Sn₄TiS₄Se₆ [P3m1], at 4 GPa / CHGNet 0.3.0+D3(BJ) (machine-learned potential) / frequency of the lowest Γ-point optical mode (negative values denote imaginary frequencies) 11.60 cm⁻¹
CaZn₂Sb₂ [P-3m1], Zn antisite on the Sb site / r2SCAN+rVV10 with HSE06 band edges / acceptor level (0/−1) above Ev 0.01 eV / acceptor level (0/−1) below Ec 0.49 eV / double acceptor level (−1/−2) above Ev 0.45 eV / double acceptor level (−1/−2) below Ec 0.06 eV